1. tetragonal Sm2YAu3Sb4 (I-42d, tetragonal): r2SCAN cell volume (40 atoms) 990.8 Å³, volume per atom 24.77 Å³
2. trigonal Fe2Al (P-3m1, trigonal): MACE-MPA-0 (machine-learned potential) conventional cell volume 37.25 Å³, number of atoms in the cell 3
3. tetragonal MoWS6 (P4cc, tetragonal): r2SCAN+D3(BJ) unit cell volume 380.7 Å³, number of formula units Z 2
4. orthorhombic InAlSb2 (Pmn2_1, orthorhombic): PET-OMAD-S+D3(BJ) (machine-learned potential) unit cell volume 244.6 Å³, number of formula units Z 2
5. cubic Mn6FeGaN2 (Fm-3m, cubic): r2SCAN (remark: doubtful) cell volume 487.9 Å³, number of formula units Z 4, volume per atom 12.20 Å³
6. MgZrZn (P4/nmm): HSE06 unit cell volume 119.1 Å³, number of formula units Z 2
7. tetragonal LiSrP (P4/nmm, tetragonal): r2SCAN volume of the unit cell 130.5 Å³, number of atoms in the cell 6, volume per atom 21.76 Å³
8. hexagonal NaLaZn2Sn2 (P6_3/mmc, hexagonal): r2SCAN cell volume (Z = 2) 286.9 Å³
9. trigonal YLuN2 (P-3m1, trigonal): optB88-vdW unit-cell volume 168.3 Å³, number of atoms in the cell 12
10. rock-salt SrTe (Fm-3m): revPBE+D3(BJ) unit cell volume 285.0 Å³, number of atoms in the cell 8, volume per atom 35.62 Å³
11. orthorhombic KAlH2 (Cmcm, orthorhombic): HSE06 unit cell volume 313.3 Å³, number of formula units Z 4
12. orthorhombic Li2SnS3 (Imm2, orthorhombic): LDA volume of the conventional unit cell 252.0 Å³, number of atoms in the cell 12, volume per atom 21.00 Å³
13. Er2ZrNi2 (P-1): r2SCAN unit cell volume (15 atoms) 302.9 Å³, volume per atom 20.19 Å³
14. BaHfGeCl (R3m): PBE unit cell volume (hexagonal axes) 328.5 Å³, number of atoms in the cell 12
15. tetragonal Zr3Mn2Zn (P4/mmm, tetragonal): PBEsol unit cell volume (Z = 1) 98.26 Å³
16. orthorhombic VMoPt4 (Pmmm, orthorhombic): r2SCAN cell volume (Z = 1) 88.88 Å³, volume per atom 14.81 Å³
17. rhombohedral TiF (R-3m, rhombohedral): rVV10 unit cell volume (hexagonal axes) 160.7 Å³, number of formula units Z 6, volume per atom 13.40 Å³
18. rhombohedral Fe2Se3 (R-3c, rhombohedral): HSE06 unit cell volume (hexagonal axes, Z = 6) 482.6 Å³
19. rhombohedral LiNb2AgO6 (R32, rhombohedral): PET-OMat-S (machine-learned potential) unit cell volume (hexagonal axes) 357.5 Å³, number of formula units Z 3
20. monoclinic Ti2S3Se (Pm, monoclinic): rev-vdW-DF2 cell volume 117.0 Å³, number of formula units Z 1
21. cubic Ti2FeRh (Fm-3m, cubic): r2SCAN unit cell volume (Z = 4) 226.2 Å³
22. WCo2B4 (Immm): optB88-vdW unit cell volume (Z = 2) 116.4 Å³
23. hexagonal CeZnGe (P6_3/mmc, hexagonal): optB86b-vdW volume of the conventional unit cell (6 atoms) 128.4 Å³
24. cubic Mn6OsGe (Fm-3m, cubic): r2SCAN volume of the unit cell (Z = 4) 443.8 Å³, volume per atom 13.87 Å³